Computed values

Q: What does r2SCAN with spin–orbit coupling give for electrons in Ba2NCl (R-3m) (remark: The undoped crystal's own electrons and holes change the coefficient by 10 μV/K or more up to 10¹⁸ per cm³ at 900 K, and the second set's often at heavier doping and lower temperature too. Those values hang on the gap, and on giving electrons and holes the same relaxation time. r2SCAN usually makes a gap too narrow. HSE06 gives these bands a gap of 1.88 eV)?
A: The Seebeck coefficient at 600 K (doping 1e+18 per cm³) is -621 μV/K, the Seebeck coefficient at 600 K (doping 1e+19 per cm³) is -423 μV/K, the Seebeck coefficient at 600 K (doping 1e+20 per cm³) is -231 μV/K and the Seebeck coefficient at 600 K (doping 1e+21 per cm³) is -79 μV/K.

Task: estimate the DFT-r2SCAN result for Os₂Re (Cmcm, orthorhombic).
Answer: volume 14 Å³ per atom

Q: What does DFT-r2SCAN give for C in place of As at the interface of Ag(110) on GaAs(110) (2.2×10¹⁴ per cm²) (remark: a lone dopant may differ; an idealized interface; this method failed its lab check on Si and Ge)?
A: The energy relative to the main interface site (in place of As, in the interior of GaAs) is 0.52 eV, the energy relative to the main interface site (in place of As, in the fifth atomic layer of GaAs) is 0.35 eV, the energy relative to the main interface site (in place of As, in the second atomic layer of GaAs) is 0.00 eV and the energy relative to the main interface site (in place of As, in the first atomic layer of GaAs) is 0.30 eV.

Q: What does DFT-r2SCAN give for CsK₂O₈P₂Sc (P3̄m1, trigonal)?
A: The mean electron effective mass is 1.70 electron masses.

Q: What does r2SCAN+rVV10 give for MoSTe on MoTeSe?
A: The binding energy is 17.89 meV/Å², the spacing is 3.70 Å and the interface dipole is -0.141 eV.

Task: estimate the DFT-HSE06 result for La₂Mn₂O₃Se₂ (I4/mmm, tetragonal).
Answer: theoretical least direct gap 3.01 eV

Q: What does DFT-r2SCAN give for BaN₂Si (Pnma, orthorhombic)?
A: The formation energy is -1.3 eV per atom.

Task: estimate the r2SCAN+U result for BaCo₂F₈Ni (P1̄, triclinic).
Answer: elastic constant (C44) 24.9 GPa, elastic constant (C55) 29.2 GPa, elastic constant (C66) 44.9 GPa, elastic constant (C14) 6.8 GPa, elastic constant (C15) -13.1 GPa and elastic constant (C16) 10.0 GPa

Task: estimate the DFT-r2SCAN result for Co2HfGa (P4/mmm) (+1.5% biaxial strain in the (001) plane).
Answer: lowest optical phonon at the zone centre (negative if imaginary) 113.1 cm⁻¹

Task: estimate the DFT-r2SCAN result for BCuIr (Fdd2, orthorhombic).
Answer: shear modulus 71.9 GPa, Young's modulus 193 GPa, Poisson ratio 0.34, density 12.6 g/cm³, hydrostatic bulk modulus 198 GPa and universal anisotropy index 0.71

Task: estimate the r2SCAN+U result for Ba₂MoO₆Sm (P1̄, triclinic).
Answer: formation energy -3.0 eV per atom

Task: estimate the r2SCAN+rVV10 result for C₁₆H₁₄IN₅ (P2₁, monoclinic).
Answer: electrons per atom (filled shells, I 5p) 5.0 and band centre from the valence band top (filled shells, I 5p) -1.60 eV

Task: estimate the r2SCAN+rVV10 with HSE06 band edges result for a cubic YMg(111) contact on hexagonal MoTe₂(0001) (remark: this method failed a lab check: a barrier's change between two metals on one substrate).
Answer: electron barrier 0.34 eV and hole barrier 0.86 eV

Task: estimate the DFT-r2SCAN result for Cu₄IrY₅ (P4/mmm, tetragonal).
Answer: shear modulus 33.9 GPa, Young's modulus 89.5 GPa, Poisson ratio 0.32, density 7.16 g/cm³, hydrostatic bulk modulus 82.1 GPa and universal anisotropy index 0.22

Q: What does r2SCAN+rVV10 give for Cl₄Cs₂GeI₂ (I4/mmm, tetragonal)?
A: The energy above hull is 29 meV/atom, the cohesive energy is 2.99 eV/atom, the density is 4.12 g/cm³ and the formation energy with spin-orbit coupling is -1.454 eV/atom.

Task: estimate the DFT-r2SCAN result for CuO₇P₂Pd (C2/c, monoclinic).
Answer: gap slope with pressure 31.1 meV/GPa, theoretical gap slope with log volume -1.82 eV, theoretical least direct gap slope with log volume -2.24 eV, log moment slope with log volume 0.04 and hydrostatic bulk modulus 58.4 GPa

Task: estimate the r2SCAN with spin–orbit coupling result for Co₄Si₂Zr (P4₂/mnm, tetragonal).
Answer: magnetic anisotropy constant 0.92 MJ/m³, magnetic anisotropy energy 0.13 meV per magnetic atom, magnetic anisotropy field 3.0 T, magnetic hardness parameter 1.40, bound on the energy product 117 kJ/m³ and spin magnetisation 0.77 T

Task: estimate the r2SCAN+rVV10 result for Hg₂I₆In₂Pa (C2/m, monoclinic).
Answer: electrons per atom (filled shells, Hg 5d) 10, band centre from the valence band top (filled shells, Hg 5d) -5.42 eV, electrons per atom (filled shells, In 5s) 2.0, band centre from the valence band top (filled shells, In 5s) -3.57 eV, electrons per atom (filled shells, In 5p) 1.0 and electrons per atom (filled shells, Pa 6d) 2.4

Task: estimate the DFT-r2SCAN result for La₄PdS₇ (C2/m, monoclinic).
Answer: interband onset 0.45 eV, sunlight absorbed by an opaque piece 75 %, daylight through a 10 nm film 73 %, width of hyperbolic range 0.00 eV and mean interband ε2 from 800 to 2500 nm 2.4

Task: estimate the r2SCAN+rVV10 result for cubic MgO(100) covered by cubic TiC(100) (remark: this method failed a lab check: work of separation).
Answer: work of separation 2.31 J/m²

Task: estimate the r2SCAN+rVV10 result for P-4m2 Ga2AsP(100) [zincblende (110)] on I-42d CuGaSe2(110) (remark: not checked against measurements).
Answer: valence offset (film less substrate) -0.20 eV and conduction offset (film less substrate) 0.62 eV

Q: What does r2SCAN+U shifted to the HSE06 gap give for LaO₂₀Ti₁₁ (P1̄, triclinic)?
A: The refractive index at long wavelengths is 2.67, the electronic permittivity is 7.14, the refractive index at 589 nm is 2.15, the birefringence at long wavelengths is 0.328, the birefringence at 589 nm is 0.573 and the onset of direct absorption at 1 per μm is 1.31 eV.

Q: What does DFT-HSE06 give for Hf2Ti2CN3 (P4mm)?
A: The lowest optical phonon at the zone centre (negative if imaginary) is 116.1 cm⁻¹.

Task: estimate the DFT-r2SCAN result for B₃BrO₉Sr₅ (C222₁, orthorhombic).
Answer: largest Pockels coefficient 0.28 pm/V, largest n3r 1.42 pm/V and largest n3r over the permittivity along the field 0.16 pm/V

Task: estimate the DFT-r2SCAN result for rubidium graphite (Fddd, orthorhombic).
Answer: interband ε2 (3 eV) 0.34 and interband ε2 (5 eV) 2.2

Task: estimate the r2SCAN+D3(BJ) result for SbTe₂ (C2/m, monoclinic) (remark: without LO-TO splitting).
Answer: highest zone-center phonon frequency 179 cm⁻¹

Task: estimate the DFT-r2SCAN result for Fe₃Hf (R3̄m, rhombohedral).
Answer: self-consistent anisotropy field in r2SCAN -1.4 T, self-consistent magnetic hardness κ in r2SCAN 0.00, self-consistent bound on the energy product in r2SCAN 0 kJ/m³ and magnetisation μ0M in r2SCAN 1.27 T

Q: What does r2SCAN+rVV10 with HSE06 band edges give for Al on Ge's site in CdIn2GeAs4 (I-42m)?
A: The transition level above valence band (0/-1) is 0.02 eV and the transition level below conduction band (0/-1) is 0.45 eV.

Task: estimate the DFT-HSE06 result for Al on Zr's site next to Y on Zr's site in monoclinic ZrO2 (P21/c).
Answer: metastable transition level above valence band (-1/-2) 1.24 eV and metastable transition level below conduction band (-1/-2) 3.97 eV

Task: estimate the r2SCAN+rVV10 result for Pnnm CuSe2(101) on P4/nmm PrSF(001).
Answer: shortest distance across 3.20 Å and interface dipole -0.22 eV

Q: What does PBEsol+DMFT give for TaNi2Al (Fm-3m)?
A: The largest lasting moment of a d shell in the paramagnet is 0.059 μB, the largest instantaneous moment of a d shell is 1.019 μB and the mass enhancement of the quasiparticles is 1.193.

Q: What does r2SCAN+rVV10 give for orthorhombic SiB₃(010) covered by cubic InAs(110)?
A: The work of separation is 1.98 J/m², the shortest distance across is 2.12 Å and the interface dipole is -1.27 eV.